Calculations on monoclinic niobium molybdenum tungsten selenide Nb₂MoWSe₈ [Pm, no. 6] with r2SCAN+D3(BJ) yield a volume per atom of 21.1 Å³ per atom.